Simulation summary

HSE06 run on CoNiCa2O6 (I4/m) finished: largest sphere-integrated Co moment magnitude = 2.42 μB, largest sphere-integrated Ni moment magnitude = 0.89 μB, largest sphere-integrated O moment magnitude = 0.15 μB
HSE06 run on Ce2Br3Cl2 (C2/m) finished: largest sphere-integrated Ce moment magnitude = 1.23 μB
HSE06 run on Ga3SnB4O12 (R32) finished: largest sphere-integrated Sn moment magnitude = 0.23 μB
HSE06 run on AlFeMgO4 (P4122) finished: largest sphere-integrated Fe moment magnitude = 4.06 μB, largest sphere-integrated O moment magnitude = 0.19 μB
HSE06 run on MnPbF4 (C2/c) finished: largest sphere-integrated Mn moment magnitude = 4.25 μB
HSE06 run on UScCa2O6 (P21/c) finished: largest sphere-integrated U moment magnitude = 0.87 μB
HSE06 run on C4H6CuO5 (Pmn21) finished: largest sphere-integrated Cu moment magnitude = 0.77 μB
HSE06 run on K2AgCr2O8·2H2O (P-1) finished: largest sphere-integrated Ag moment magnitude = 0.55 μB
HSE06 run on N2H8CrF6 (P-3m1) finished: largest sphere-integrated Cr moment magnitude = 1.64 μB
HSE06 run on Mn2NbV3O12 (P1) finished: largest sphere-integrated Mn moment magnitude = 4.16 μB, largest sphere-integrated V moment magnitude = 0.12 μB
HSE06 run on SnFeSbO6 (P-31c) finished: largest sphere-integrated Fe moment magnitude = 4.15 μB
HSE06 run on Tl2CoGeO6 (R3) finished: largest sphere-integrated Co moment magnitude = 2.62 μB